According to DFT-r2SCAN, Ta₂FeIr₃ [Cmmm] has a unit-cell volume of 175.3 Å³ and a number of formula units Z of 2.
At the PBEsol+SOC level, ScHfZr2 [P4/mmm] shows a unit-cell volume (4 atoms) of 88.22 Å³.
At the DFT-PBEsol level, Mo₂Pd₁₀Cu₃Ag [Amm2] (remark: doubtful: it relaxed to a cell whose proportions differ from the given one's by over 8%) shows a unit-cell volume (Z = 2) of 452.7 Å³.
According to PET-OMAD-S (machine-learned potential), Ga2B2N3Sb [Amm2] has a unit-cell volume of 351.7 Å³, a number of atoms in the cell of 16 and a volume per atom of 21.98 Å³.
According to DFT-PBEsol, D023 HfAl₃ has a unit-cell volume of 268.0 Å³ and a number of formula units Z of 4.
At the r²SCAN+rVV10 level, AgInSiTe₄ [I4̄] shows a unit-cell volume of 442.5 Å³ and a number of formula units Z of 2.
At the DFT-PBEsol level, Zr₄CN [Cmmm] shows a unit-cell volume of 194.1 Å³ and a number of atoms in the cell of 12.
At the r²SCAN+rVV10 level, C₁₄H₁₈Br₄GeN₂ [C2/m] shows a unit-cell volume (78 atoms) of 869.7 Å³.
According to DFT-PBEsol, CoZnOSe [P3m1] has a unit-cell volume (4 atoms) of 62.81 Å³ and a volume per atom of 15.70 Å³.
At the DFT-r2SCAN level, NaMg₄(AsO₄)₃ [I4̄2d] shows a unit-cell volume of 888.8 Å³, a number of formula units Z of 4 and a volume per atom of 11.11 Å³.
According to HISS, Rh₅Sn [Cmmm] has a unit-cell volume (12 atoms) of 171.3 Å³ and a volume per atom of 14.28 Å³.
At the MACE-MPA-0 (machine-learned potential) level, VMn₂ [Fd3̄m] shows a unit-cell volume of 282.0 Å³ and a number of formula units Z of 8.
At the DFT-HSE06 level, InNbO4 [P2/c] shows a unit-cell volume of 144.1 Å³ and a number of formula units Z of 2.
According to r²SCAN+rVV10, La3RhTe2 [I4/mmm] has a unit-cell volume of 382.1 Å³ and a number of formula units Z of 2.
At the DFT-PBE level, In₃AlGa₂P₃As₃ [P31m] shows a unit-cell volume (12 atoms) of 300.0 Å³ and a volume per atom of 25.00 Å³.
At the Stillinger-Weber (force field) level, CdS [P63mc] shows a unit-cell volume (Z = 16) of 794.6 Å³.
At the rev-vdW-DF2 level, MoReTe₄ [P6̄m2] shows a unit-cell volume of 152.9 Å³, a number of atoms in the cell of 6 and a volume per atom of 25.49 Å³.
According to DFT-r2SCAN, NaGaAs [P4/nmm] has a unit-cell volume (Z = 2) of 140.5 Å³.
At the HSE12s level, Ba2Au4ZnGaIn2 [C222] shows a unit-cell volume of 503.0 Å³ and a number of atoms in the cell of 20.
According to PET-OMat-S (machine-learned potential), UPd₂Al₃ [P6/mmm] (remark: not the ground state) has a unit-cell volume of 106.1 Å³ and a number of atoms in the cell of 6.
At the PET-OMat-S (machine-learned potential) level, Ta5W4Ru [P4/mmm] shows a unit-cell volume of 168.7 Å³ and a number of atoms in the cell of 10.
At the SCAN level, In₃GaNAs₃ [Pm] shows a unit-cell volume (Z = 1) of 185.5 Å³.
At the DFT-PBEsol level, HfZrV₂Si₄ [Pmm2] shows a unit-cell volume of 122.6 Å³ and a number of formula units Z of 1.
According to DFT-r2SCAN, TaHf2MoCo2 [Fmm2] has a unit-cell volume of 379.2 Å³ and a number of formula units Z of 4.